r2SCANh run on La3Sc2Ga3O12 [Ia-3d] finished: formation energy = -3.26 eV/atom
r2SCAN with HSE06 band edges run on Ge(SeO3)2 [P21/c], Ga_Ge center finished: ε(0/-1) − E_v = 1.38 eV, E_c − ε(0/-1) = 4.45 eV
r2SCAN meta-GGA run on MnFe3Al4 [P4/mmm], (103) surface finished: surface energy = 1.72 J/m^2
r2SCAN with HSE06's shift run on amorphous Ta40Nb30Ti23Zr7 oxide (remark: a learned potential made the glass) finished: calculated Tauc optical gap = 4.20 eV, refractive index at 633 nm = 2.181